Calculated properties

La1 O4 Sb1 (P21/c), vacant O site (VO), Wyck. 4e, frac. coords [0.09, 0.12, 0.33] by r²SCAN with HSE06 band edges (remark: further charges may be stable) -> transition level above valence band (+2/0) 2.43 eV, transition level below conduction band (+2/0) 2.53 eV
Cu1 Hf1 Ir1 Sc1 (F-43m) by r2SCAN -> elastic constant (C11) 208 GPa, elastic constant (C12) 133 GPa, elastic constant (C44) 69.8 GPa